Computed values

Tl2SiCl6 (Fm-3m), temperature: 600, doping: 21 by a constant relaxation time in r2SCAN -> thermopower at 600 K for hole doping of 10²¹ cm⁻³ within the constant scattering time approximation 125 μV/K
rubidium potassium copper hydride (RbKCu₂H₄) (C2), temperature: 600, bands: hse06, doping: 21 by Boltzmann transport at a constant relaxation time (r2SCAN's bands fitted to HSE06's, with spin-orbit coupling) -> thermopower at 600 K for hole doping of 10²¹ cm⁻³ within the constant scattering time approximation 151 μV/K, hole transport effective mass at 600 K and a carrier density of 10²¹ cm⁻³ 1.56 m_e, p-type Fermi surface complexity factor N_v*K* (10²¹ cm⁻³, 600 K) 2.8, maximum p-type power factor at 600 K (τ = 10 fs) 41.0 μW/(cm K²), peak thermoelectric power factor (PF) for holes along the most favourable axis at 600 K with a constant relaxation time of 10 fs 110.3 μW/(cm K²), peak σS² along the most favourable axis relative to σS² along the least favourable axis at equal p-type doping (600 K) 21.9